Simulation summary

When Ba₂Sr₃Ca [Amm2, no. 38] is calculated with HISS, the transverse speed of sound in a polycrystal is 1.381 km/s and the elastic Debye temperature is 117.4 K.

When Hg₄AsP₇ [P1, no. 1] is calculated with PET-OMat-S (machine-learned potential), the transverse speed of sound in a polycrystal is 2.011 km/s and the elastic Debye temperature is 230.1 K.

When PdAlSn [F-43m] is calculated with PET-OMAD-S (machine-learned potential), the transverse speed of sound in a polycrystal is 2.125 km/s and the elastic Debye temperature is 265.1 K.

When HgPb₂Cl₄ [C2/m, no. 12] is calculated with rev-vdW-DF2, the transverse speed of sound in a polycrystal is 0.856 km/s and the elastic Debye temperature is 85.89 K.

We ran MACE-MPA-0 (machine-learned potential) on Ta₃NbMn₂ [Fmm2, no. 42] and found that its transverse speed of sound in a polycrystal is 2.077 km/s and its elastic Debye temperature is 276.9 K.

When SnPtS₄ [P-4m2, no. 115] is calculated with PET-OMat-S (machine-learned potential), the transverse speed of sound in a polycrystal is 2.277 km/s and the elastic Debye temperature is 265.2 K.

We ran HSE on BaEu₃Zn₂ [P4mm, no. 99] and found that its transverse speed of sound in a polycrystal is 1.596 km/s and its elastic Debye temperature is 156.4 K.

When CuAgBi₂O₄ [C2/m, no. 12] is calculated with GGA-PBEsol, the transverse speed of sound in a polycrystal is 1.566 km/s and the elastic Debye temperature is 203.6 K.

We ran rVV10 on Co₃AgAl₄ [P3m1, no. 156] and found that its transverse speed of sound in a polycrystal is 2.536 km/s and its elastic Debye temperature is 352.3 K.

When RbAuS₂ [Pmmm, no. 47] is calculated with GGA-PBEsol, the transverse speed of sound in a polycrystal is 1.431 km/s and the elastic Debye temperature is 158.1 K.